First-principles data

SevenNet-l3i5 (machine-learned potential) gives CsCl-type RuSi in Pm-3m a unit cell volume (2 atoms) of 25.41 Å³.
MACE-MPA-0 (machine-learned potential) predicts that Sr<sub>2</sub>SnMg<sub>2</sub>Se<sub>5</sub> in I4mm has a unit cell volume (20 atoms) of 544.3 Å³.
DFT-LDA predicts that alpha-cesium chloride in Pm-3m has a unit cell volume (Z = 1) of 62.22 Å³.
HSE06+D3 predicts that hafnium trisulfide (HfS<sub>3</sub>) in P2<sub>1</sub>/m has a unit cell volume of 164.6 Å³ and a number of atoms in the cell of 8.
MACE-MPA-0 (machine-learned potential) predicts that SrPt<sub>2</sub>GaAl in I-4m2 has a unit cell volume (Z = 2) of 203.7 Å³.
r²SCAN+rVV10 predicts that O1-lithium titanium disulfide has a unit cell volume of 63.56 Å³ and a number of atoms in the cell of 4.
DFT (PBE) gives Na<sub>3</sub>LiC<sub>2</sub>O<sub>6</sub> in Cm a unit cell volume of 290.4 Å³ and a number of formula units Z of 2.
DFT (PBEsol) predicts that Hf<sub>2</sub>CN<sub>4</sub> in P-3m1 has a unit cell volume of 84.37 Å³ and a number of atoms in the cell of 7.